Computed values

With DFT-LDA, we obtain for a neutral Zr vacancy (VZr) in YZrSb [I4/mmm, No. 139] (30 atoms/cell) a DOS near E_F (about ±0.4 eV) of 0.970 states/eV per atom.
With HSE, we obtain for Fe2Pt3Co7 [C2/m, No. 12] a DOS near E_F (about ±0.4 eV) of 0.211 states/eV per atom, a spin polarization ratio near the Fermi energy of -18.53 % and a max. atomic spin moment m_s of 3.511 μB.
Calculations on Y2PtPd5 [Pbam, No. 55] with DFT-LDA yield a DOS near E_F (about ±0.4 eV) of 0.591 states/eV per atom.
With GGA-PBEsol, we obtain for a neutral Ga vacancy (VGa) (site 2 of 3) in Ba2ZnGa4Ge3 [P-4m2, No. 115] (30 atoms/cell) a DOS near E_F (about ±0.4 eV) of 0.309 states/eV per atom.
Calculations on Ba2MgZn3Si4 [P-4m2, No. 115] with GGA-PBEsol yield a DOS near E_F (about ±0.4 eV) of 0.243 states/eV per atom.
Calculations on Ba3NiRu2Ir3Sb4As2 [C2, No. 5] with BEEF-vdW yield a DOS near E_F (about ±0.4 eV) of 0.608 states/eV per atom.
Calculations on La2Rh3Ge [R-3m, No. 166] with HSE yield a DOS near E_F (about ±0.4 eV) of 0.400 states/eV per atom.
With r2SCAN+SOC, we obtain for CrTe2 [C2/m] (spins parallel) a DOS near E_F (about ±0.4 eV) of 0.439 states/eV per atom, a max. atomic spin moment m_s of 3.032 μB and a maximum absolute local orbital moment of 0.012 μB.